At the DFT (PBE) level, orthorhombic TiW4 in Fmmm, orthorhombic shows a cell volume of 325.0 Å³, a number of atoms in the cell of 20 and a volume per atom of 16.25 Å³.
At the r2SCAN+U level, Cu2VO5 in P21/c shows a unit cell volume (Z = 4) of 419.8 Å³.
At the r2SCAN meta-GGA level, Li3Pm2TmSe6 in C2/m shows a cell volume (Z = 2) of 573.1 Å³.
According to vdW-DF3-opt1, MgTiCl6 in R-3 has a volume of the conventional unit cell (hexagonal axes, 24 atoms) of 518.8 Å³ and a volume per atom of 21.62 Å³.